compound  symmetry  system  theory  remark  result  measured
BaNdInO4  P21/c  -  r2SCAN  -  ⟨V_Bader⟩(Ba) 24.3 Å^3; ⟨V_Bader⟩(Nd) 17.3 Å^3; ⟨V_Bader⟩(In) 11.3 Å^3; ⟨V_Bader⟩(O) 14.8 Å^3  -
Cs2PuO2(OH)2  P-1  -  r2SCAN  -  on-site magnetic moment m_Pu 3.55 μ_B  -
Nowotny–Juza LiCdP  -  -  AM05  -  a-axis length 6.042 Å  a = 6.087 Å (MgAgAs type)
Fe2B(001) (I4/mcm) deposited on 4H SiC(11-20)  -  -  r2SCAN+rVV10 with HSE06 band edges  this method failed a lab check: a barrier's change between two metals on one substrate  hole injection barrier 1.72 eV  -
KAg2MnBr6  P1  -  r2SCAN+U+rVV10  -  energy above the ground-state hull 51 meV atom⁻¹; crystal density 4.23 g cm⁻³  -
ordered Zr0.75Ti0.25S2  R-3m  hole transport  HSE06 + spin-orbit coupling  -  maximum PF/τ at 300 K 17 ×10¹⁰ W/(m K² s); maximum PF/τ at 600 K 42 ×10¹⁰ W/(m K² s); maximum PF/τ at 900 K 70 ×10¹⁰ W/(m K² s)  -
MgF2(110) (P42/mnm) on top of ZnF2(100) (P42/mnm), fit 4  -  -  r2SCAN+rVV10  -  interface separation energy 0.557 J m-2; minimum distance across the interface d_min 1.98 Å; potential step due to the interface dipole -0.129 eV  -
disodium hexahydroxoplatinate  P-3  conduction electrons  r2SCAN + spin-orbit coupling  -  Seebeck coefficient α for a doping density of 1e+18/cm³ at 600 K -748 μV/K; Seebeck coefficient α for a doping density of 1e+19/cm³ at 600 K -549 μV/K; Seebeck coefficient α for a doping density of 1e+20/cm³ at 600 K -352 μV/K; Seebeck coefficient α for a doping density of 1e+21/cm³ at 600 K -164 μV/K  -
YRh2B2C(100)  I4/mmm  5.6 Å thick  PBEsol  -  surface energy per unit area 2.2 J m-2  -
ZnVO3  Cmcm  -  GW (G₀W₀@r2SCAN)  -  calculated lowest direct bandgap 3.08 eV; calculated electronic band gap Eg with SOC included 3.06 eV; energy separation between the spin-up and spin-down valence band maxima 2.16 eV; magnitude of the conduction-band-edge exchange splitting 0.04 eV; quasiparticle renormalization factor Z at the VBM 0.70; Z_CBM 0.71  -
LaAg5S4  C2/m  -  r2SCAN  -  B/G ratio 4.46; speed of longitudinal sound waves 3.54 km s⁻¹; transverse sound velocity 1.47 km s⁻¹; mean sound velocity vm 1.66 km s⁻¹; Debye temperature θD 176 K; minimum lattice thermal conductivity κ_min 0.46 W m-1 K-1  -
Zn5S4Te  I-4m2  -  LDA  -  elastic stiffness c13 63.71 GPa; elastic stiffness c33 103.2 GPa; elastic stiffness c44 44.90 GPa; Poisson's ratio from the Hill-averaged bulk and shear moduli 0.311; polycrystalline longitudinal sound velocity 5.064 km s⁻¹; isotropic aggregate VS 2.654 km s⁻¹  -
MnPa2MoO8  I-4m2  -  r2SCAN+U  -  size of the Mo NMR quadrupolar coupling CQ 0.377 MHz; highest pure quadrupole resonance frequency of molybdenum 0.113 MHz; EFG tensor eigenvalue Vzz for O 3.68 ×10²¹ V/m²; (Vxx − Vyy)/Vzz at the O site 0.22; size of the O NMR quadrupolar coupling CQ 2.28 MHz; highest pure quadrupole resonance frequency of oxygen 0.677 MHz  -
Fe5Pt  P4/mmm  -  r2SCAN  -  density of states at the Fermi energy 0.54 per eV per atom  -
Sc4In3N7  R3m  -  HSE12s  -  volume per atom 12 Å³/atom  -
AgInGeS4  I-4  hole transport  HSE06 + spin-orbit coupling  -  Seebeck coefficient α for a doping density of 1e+18/cm³ at 600 K 796 μV/K; Seebeck coefficient α for a doping density of 1e+19/cm³ at 600 K 598 μV/K; Seebeck coefficient α for a doping density of 1e+20/cm³ at 600 K 400 μV/K; Seebeck coefficient α for a doping density of 1e+21/cm³ at 600 K 206 μV/K  -
chalcocyanite (cupric sulfate)  -  -  revPBE  it relaxed far from the starting structure; in its own antiferromagnetic order  net spin moment 0.0 Bohr magnetons per atom  -
Cs2LiGdBr6  Fm-3m  -  r2SCAN+rVV10  -  Li–Br nearest-neighbor distance 2.70 Å; Gd–Br nearest-neighbor distance 2.80 Å; Cs–Br nearest-neighbor distance 3.89 Å  -
CaZn2N2  P-3m1  conduction electrons  HSE06 + spin-orbit coupling  -  Seebeck coefficient α for a doping density of 1e+18/cm³ at 900 K -426 μV/K; Seebeck coefficient α for a doping density of 1e+19/cm³ at 900 K -235 μV/K; Seebeck coefficient α for a doping density of 1e+20/cm³ at 900 K -87 μV/K  -
Hf2TiNi4Sb4  I-42m  -  r2SCAN  -  band gap pressure coefficient -0.6 meV/GPa; calculated volume deformation potential of the band gap aV 0.08 eV; calculated aV (lowest direct gap) -1.06 eV; bulk modulus B 123 GPa  -
Rb2AgZnF6  I4/mmm  -  r2SCAN  -  mn* parallel to the (001) plane 3.0 m_e; electron effective mass along the c axis 6.5 m_e  -
L12 TaRh3  -  under +6.75% shear between [110] and [001]  PET-OMat-S (machine-learned potential)  -  lowest zone-center optical phonon frequency (negative if imaginary) 89.56 1/cm  -
Ti3O  P312  -  r2SCAN  -  ⟨q_Bader⟩(Ti) 0.50 e; ⟨q_Bader⟩(O) -1.49 e  -
Fd-3m YNi2(111) on Fm-3m YH2(111)  -  -  r2SCAN+rVV10  -  interface separation energy 1.83 J m-2; minimum distance across the interface d_min 1.60 Å; Φ(YNi2) − Φ(YH2) 0.86 eV  -
Ta2WTe6  C2/m  -  r2SCAN+rVV10  -  absorption cross section per unit volume of a small sphere in water from 400 to 700 nm 9.8 μm²/μm³; absorption cross section per unit volume of a small sphere in water from 700 to 1350 nm 5.4 μm²/μm³  -
BaGa2O3S  Imm2  temperature: 300 K  r2SCAN  -  lattice thermal conductivity 1.7 W m-1 K-1; isotopically pure lattice thermal conductivity 1.7 W m-1 K-1; κ_lat (grain size 100 nm) 1.4 W m-1 K-1; lattice thermal diffusivity 0.88 mm²/s; ρc_v 1.94 MJ/(m³ K); heat-capacity-weighted relative anharmonic linewidth (% of phonon frequency) 4.2  -
K2HfTeO6  Fm-3m  -  r2SCAN  -  elastic tensor component C11 387 GPa; elastic tensor component C12 68.8 GPa; elastic tensor component C44 101 GPa  -
amorphous Zr32Si17Te51 oxide  -  -  r2SCAN+rVV10  a learned potential made the glass  volumetric mass density 4.86 g cm⁻³  -
Bi2Se3  P-3m1  -  r2SCAN+rVV10  -  mean phonon frequency ⟨ω⟩ for Bi atoms 75 1/cm; mean phonon frequency ⟨ω⟩ for Se atoms 122 1/cm  -
CaScBi2  R-3m  -  r2SCAN+rVV10  -  elastic tensor component C11 65.6 GPa; elastic tensor component C12 30.4 GPa; elastic tensor component C13 44.3 GPa; elastic tensor component C33 60.8 GPa; elastic tensor component C44 33.8 GPa; elastic tensor component C14 18.9 GPa  -
BaUHfS6  P-31c  -  r2SCAN+rVV10 shifted to the HSE06 gap  -  calculated offset of the absorption onset above the band gap 0.26 eV; direct-transition absorption onset at α = 10 × 10⁴ cm⁻¹ 2.86 eV; optical absorption coefficient for vertical transitions at a wavelength of 589 nm 0.00 per μm; ideal solar cell efficiency η (thickness L = 0.5 μm, direct absorption) 11.4 %  -
MgTaZn  P4/nmm  -  r2SCAN  -  volume per atom 17 Å³/atom  -